Computed values

* CuNiPtO4 in Imma: r2SCAN+U DOS(E_F) (with SOC) 0.41 per eV per atom
* MgTi3Pt4 in Pmma: DFT (r2SCAN) DOS(E_F) (with SOC) 0.56 per eV per atom, cohesive energy including spin-orbit coupling 5.46 eV/atom
* ordered W0.5Mo0.5Co3 in Pmm2: DFT (r2SCAN) DOS(E_F) (with SOC) 0.80 per eV per atom
* Sn4(PO4)3 in R3c: DFT (r2SCAN) DOS(E_F) (with SOC) 0.37 per eV per atom
* Fe2RhPt6 in C2/m: DFT (r2SCAN) DOS(E_F) (with SOC) 0.76 per eV per atom, cohesive energy including spin-orbit coupling 5.23 eV/atom
* Zr2TiIr3 in Imma: DFT (r2SCAN) DOS(E_F) (with SOC) 0.43 per eV per atom, cohesive energy including spin-orbit coupling 6.74 eV/atom
* L12 Mn3Sb in Pm-3m: DFT (r2SCAN) DOS(E_F) (with SOC) 0.76 per eV per atom
* Sr3PtIn in C2/m: DFT (r2SCAN) DOS(E_F) (with SOC) 0.53 per eV per atom
* Rh3Ir2Zn in P4/mmm: DFT (r2SCAN) DOS(E_F) (with SOC) 1.04 per eV per atom, cohesive energy including spin-orbit coupling 5.14 eV/atom
* NiMnTe6 in R-3: DFT (r2SCAN) DOS(E_F) (with SOC) 0.58 per eV per atom
* Hf3Zr in P63/mmc: DFT (r2SCAN) DOS(E_F) (with SOC) 0.66 per eV per atom, cohesive energy including spin-orbit coupling 5.91 eV/atom
* RuRhZnSn in F-43m: DFT (r2SCAN) DOS(E_F) (with SOC) 0.28 per eV per atom